We ran r²SCAN on Na2CaRuO4 [Imma] and found that its calcium electric field gradient (Vzz) is -3.90 ×10²¹ V/m², its EFG asymmetry (Ca) is 0.98, its Ca NQCC (absolute value) is 3.85 MHz, its max. NQR freq. (Ca) is 0.740 MHz, its ruthenium electric field gradient (Vzz) is 7.02 ×10²¹ V/m² and its EFG asymmetry (Ru) is 0.04.